Simulation summary

Q: What does r²SCAN give for VCo₇ (Fm-3m, cubic)?
A: The hull distance is 61 meV atom⁻¹, the cohesion energy is 4.70 eV atom⁻¹, the electronic density of states at the Fermi level N(EF) is 0.74 per eV per atom, the bare electronic specific heat coefficient γ is 14.00 mJ/(mol K²) and the ρ is 8.73 g/cm³.

Task: estimate the r2SCAN+rVV10 result for amorphous aluminum calcium oxynitride (Al₀.₈Ca₀.₂O₀.₆₈₅N₀.₄₇₆) (remark: a learned potential made the glass).
Answer: vibrational entropy at 300 K 1.72 k_B per atom and vibrational zero-point energy 86.3 meV atom⁻¹

Task: estimate the r²SCAN result for NiPd2Pt5 (I4/mmm).
Answer: hull distance 0.0 meV atom⁻¹, cohesion energy 5.23 eV atom⁻¹, electronic density of states at the Fermi level N(EF) 1.03 per eV per atom, bare electronic specific heat coefficient γ 19.44 mJ/(mol K²), ρ 17.57 g/cm³ and formation energy with SOC -0.068 eV atom⁻¹

Task: estimate the PBEsol+DMFT result for PdAuAgSn2 (P3m1).
Answer: linear specific heat coefficient γ 4.000 mJ/(mol K²)

Q: What does r²SCAN give for Sr₃Pt₄Si₄ (Immm, orthorhombic)?
A: The hull distance is 81 meV atom⁻¹, the cohesion energy is 5.22 eV atom⁻¹, the electronic density of states at the Fermi level N(EF) is 0.40 per eV per atom, the bare electronic specific heat coefficient γ is 10.3 mJ/(mol K²), the ρ is 8.42 g/cm³ and the formation energy with SOC is -0.952 eV atom⁻¹.

Q: What does r2SCAN+rVV10 give for Sn2SiS4 (P21/c)?
A: The constant-volume heat capacity (Cv, 50 K) is 54.6 J/(mol K), the constant-volume heat capacity (Cv, 100 K) is 98.0 J/(mol K), the constant-volume heat capacity (Cv, 200 K) is 139.3 J/(mol K), the constant-volume heat capacity (Cv, 298 K) is 155.4 J/(mol K), the constant-volume heat capacity (Cv, 600 K) is 169.4 J/(mol K) and the constant-volume heat capacity (Cv, 1000 K) is 172.9 J/(mol K).

Q: What does LDA give for hcp metallic lead (Pb) (P6₃/mmc, hexagonal) (C2/m before relaxation)?
A: The third-law entropy at 298.15 K is 62.39 J/(mol K).
Measurements on Pb (Fm-3m) find a standard entropy of 64.81 J/(mol K) (298.15 K).

Q: What does PBEsol+DMFT give for Rh₂AgSn₄(10-11) (R-3m, rhombohedral) (10.9 Å slab)?
A: The linear specific heat coefficient γ is 12.887 mJ/(mol K²).

Task: estimate the r²SCAN result for Cu₃Au₄Al₂ (C2/m, monoclinic).
Answer: hull distance 16 meV atom⁻¹, cohesion energy 3.84 eV atom⁻¹, electronic density of states at the Fermi level N(EF) 0.27 per eV per atom, bare electronic specific heat coefficient γ 5.76 mJ/(mol K²), ρ 12.9 g/cm³ and formation energy with SOC -0.238 eV atom⁻¹

Task: estimate the r2SCAN+rVV10 result for RhSeF (P3m1, trigonal).
Answer: vibrational entropy S_vib at T = 50 K 6.9 J/(mol K), vibrational entropy S_vib at T = 100 K 23.4 J/(mol K), vibrational entropy S_vib at T = 200 K 57.9 J/(mol K), vibrational entropy S_vib at T = 298 K 83.7 J/(mol K), vibrational entropy S_vib at T = 600 K 133.2 J/(mol K) and vibrational entropy S_vib at T = 1000 K 170.7 J/(mol K)

Q: What does r²SCAN give for PdPtAgIn (Pmmm, orthorhombic)?
A: The hull distance is 12 meV atom⁻¹, the cohesion energy is 4.16 eV atom⁻¹, the electronic density of states at the Fermi level N(EF) is 0.21 per eV per atom, the bare electronic specific heat coefficient γ is 1.96 mJ/(mol K²), the ρ is 13.09 g/cm³ and the formation energy with SOC is -0.381 eV atom⁻¹.

Q: What does PBEsol+DMFT give for TiNbCo₁₆ (C2/m, monoclinic)?
A: The linear specific heat coefficient γ is 207.7 mJ/(mol K²).

Q: What does r²SCAN give for Y4Si2C (C2/m)?
A: The hull distance is 71 meV atom⁻¹, the cohesion energy is 5.43 eV atom⁻¹, the electronic density of states at the Fermi level N(EF) is 0.35 per eV per atom, the bare electronic specific heat coefficient γ is 5.74 mJ/(mol K²) and the ρ is 4.58 g/cm³.

Q: What does PBEsol+DMFT give for Ti₂WAl₂ (C2/m, monoclinic)?
A: The linear specific heat coefficient γ is 10.730 mJ/(mol K²).

Q: What does r²SCAN give for YScNi₁₀ (Pmmm, orthorhombic)?
A: The hull distance is 8 meV atom⁻¹, the cohesion energy is 4.83 eV atom⁻¹, the electronic density of states at the Fermi level N(EF) is 0.72 per eV per atom, the bare electronic specific heat coefficient γ is 20.3 mJ/(mol K²) and the ρ is 7.75 g/cm³.

Q: What does r²SCAN give for calcium thiogallate (CaGa2S4) (Fddd, orthorhombic)?
A: The constant-volume heat capacity (Cv, 50 K) is 38.5 J/(mol K), the constant-volume heat capacity (Cv, 100 K) is 90.3 J/(mol K), the constant-volume heat capacity (Cv, 200 K) is 140.0 J/(mol K), the constant-volume heat capacity (Cv, 298 K) is 156.8 J/(mol K), the constant-volume heat capacity (Cv, 600 K) is 170.1 J/(mol K) and the constant-volume heat capacity (Cv, 1000 K) is 172.9 J/(mol K).